Formula	Space group	observed	Theory	Result
yttrium trichloride (YCl3)	C2/m	-	r2SCAN+rVV10	b-axis electron effective mass 1.2 mₑ; effective mass of electrons at an angle of 10° to [101] 1.4 mₑ; effective mass of electrons at an angle of 14° to [10−1] 2.1 mₑ
NH4Li(NH3)4PNH2S3·NH3	P-1	-	r2SCAN+rVV10	effective mass of electrons at an angle of 20° to [110] 0.54 mₑ; electron effective mass m* along a direction tilted 20° from the reciprocal axis b* 0.70 mₑ; me* (10° from c*) 1.0 mₑ
YPaS4	C2/m	-	r2SCAN+rVV10	b-axis electron effective mass 2.6 mₑ; effective electron mass at 3° to the c direction 5.3 mₑ
Ca5As8	C2/m	-	r2SCAN+rVV10	b-axis electron effective mass 0.32 mₑ; CB effective mass me* at 8° from the a* direction 0.34 mₑ; effective electron mass at 8° to the c direction 1.2 mₑ
CsCd3Br7	C2/m	-	r2SCAN+rVV10	b-axis electron effective mass 0.28 mₑ; effective mass of electrons at an angle of 21° to [101] 0.32 mₑ; effective mass of electrons at an angle of 2° to [10−1] 0.45 mₑ
In2PaNbO8	Cmmm	-	r²SCAN	me*[001] 1.4 mₑ; b-axis electron effective mass 2.4 mₑ; me*[100] 2.5 mₑ
CuPO4	P21/c	-	r²SCAN	effective electron mass at 19° to the c direction 1.4 mₑ; b-axis electron effective mass 2.7 mₑ; CB effective mass me* at 19° from the a* direction 21 mₑ
Ca6AlN5	P63/mcm	-	r²SCAN	conduction-band effective mass parallel to the ab plane 0.45 mₑ; me*[001] 0.33 mₑ
Fr2Mn3Cl8	C2/m	-	r2SCAN+U+rVV10	b-axis electron effective mass 0.41 mₑ; effective mass of electrons at an angle of 2° to [10−1] 0.48 mₑ; me* (20° from c*) 0.50 mₑ
RbIrSbO6	P312	-	r²SCAN	conduction-band effective mass parallel to the ab plane 1.5 mₑ; me*[001] 15 mₑ
Y2Mo2O7	I41/a	-	r2SCAN+U	conduction-band effective mass parallel to the ab plane 1.6 mₑ; me*[001] 2.6 mₑ
Ca2AcUO6	R3	-	r2SCAN+U	conduction-band effective mass parallel to the ab plane 6.9 mₑ; me*[001] 11 mₑ
hexagonal CsMnF3	P63/mmc	-	r2SCAN+U	conduction-band effective mass parallel to the ab plane 0.48 mₑ; me*[001] 0.47 mₑ
TlBaVF6	P3m1	-	r2SCAN+U	conduction-band effective mass parallel to the ab plane 48 mₑ; me*[001] 25 mₑ
Rb2Zn3PtF12	R-3m	-	r²SCAN	conduction-band effective mass parallel to the ab plane 10 mₑ; me*[001] 9.8 mₑ
LiRaVF6	C2	-	r2SCAN+U	me* along [101] 48 mₑ
Gd2H2BrCl3	P3m1	-	r2SCAN+rVV10	conduction-band effective mass parallel to the ab plane 44 mₑ
Ba8P5H	I-4	-	r2SCAN+rVV10	conduction-band effective mass parallel to the ab plane 1.4 mₑ; me*[001] 1.8 mₑ
GeWF6	R-3	-	r2SCAN+U	conduction-band effective mass parallel to the ab plane 14 mₑ
NaInTeSe	Cc	-	r2SCAN+rVV10	b-axis electron effective mass 0.21 mₑ; effective electron mass at 3° to the c direction 0.22 mₑ; CB effective mass me* at 3° from the a* direction 0.25 mₑ
calcium metagermanate (CaGeO3)	R-3	-	r²SCAN	conduction-band effective mass parallel to the ab plane 0.40 mₑ; me*[001] 0.55 mₑ
FrAgF3	I4/mcm	-	r²SCAN	conduction-band effective mass parallel to the ab plane 6.1 mₑ; me*[001] 0.27 mₑ
zinc diarsenide (ZnAs2)	P43212	ZnAs2 (monoclinic, P21/c): electron mass 0.35 m_e	r²SCAN	conduction-band effective mass parallel to the ab plane 0.52 mₑ; me*[001] 1.4 mₑ
Ba2SrBi2	Ibam	-	r2SCAN+rVV10	me*[001] 0.15 mₑ; me*[100] 0.16 mₑ; b-axis electron effective mass 0.31 mₑ
Hg2SnF8	C2/m	-	r²SCAN	me* (8° from [100]) 0.38 mₑ; me* (8° from c*) 0.42 mₑ; b-axis electron effective mass 0.50 mₑ
K3CeSc2S6	C2/m	-	r²SCAN	b-axis electron effective mass 0.86 mₑ; CB effective mass me* at 7° from the a* direction 0.91 mₑ; effective electron mass at 7° to the c direction 1.1 mₑ
C14H14O3P2S	P-1	-	r2SCAN+rVV10	effective mass of electrons at an angle of 14° to [10−1] 1.2 mₑ; effective mass of electrons at an angle of 14° to [111] 2.5 mₑ; electron effective mass at 18° from the b axis 8.7 mₑ
BaAlUO5	C2/c	-	r2SCAN+U	me*[001] 1.5 mₑ; b-axis electron effective mass 44 mₑ
AuInSe2	P-1	-	r2SCAN+rVV10	me* (11° from c*) 0.20 mₑ; me* (19° from [100]) 0.25 mₑ; electron effective mass at 16° from the b axis 0.47 mₑ
C21H15BiO6	R3	-	r2SCAN+rVV10	conduction-band effective mass parallel to the ab plane 26 mₑ; me*[001] 1.7 mₑ
ZnMoO4	C2/c	-	r2SCAN+rVV10	effective mass of electrons at an angle of 6° to [10−1] 2.3 mₑ; b-axis electron effective mass 3.2 mₑ; effective mass of electrons at an angle of 16° to [101] 6.4 mₑ
Co6OF11	P1	-	r2SCAN+U	me* along [1−10] 13 mₑ